Simulation summary

Sr₂MgSe₃ in Cmc2₁, no. 36; r2SCAN+rVV10; volume of the conventional unit cell: 678.0 Å³; number of formula units Z: 4
CuNbF₆ in P4₂/mcm, no. 132; r2SCAN+rVV10; volume of the conventional unit cell (16 atoms): 193.8 Å³
Si₄CSn₃ in Cm, no. 8; MACE-MPA-0 (machine-learned potential); volume of the conventional unit cell: 339.4 Å³; number of formula units Z: 2
Mg₂CdZn₃Te₆ in P3m1, no. 156; r2SCAN; volume of the conventional unit cell (Z = 1): 376.0 Å³
In₂AlP₃ in C2/m, no. 12; r2SCAN; volume of the conventional unit cell (12 atoms): 237.9 Å³
TiSnO4 in Cmmm; PBEsol; volume of the conventional unit cell: 135.5 Å³; number of atoms in the cell: 12
Cs₂Ag in P2₁/m, no. 11; r2SCAN; volume of the conventional unit cell: 396.0 Å³; number of atoms in the cell: 6; volume per atom: 66.00 Å³
γ-germanium(IV) nitride in Fd-3m, no. 227; PET-MAD-S 1.6 (machine-learned potential); volume of the conventional unit cell: 552.8 Å³; number of atoms in the cell: 56; volume per atom: 9.872 Å³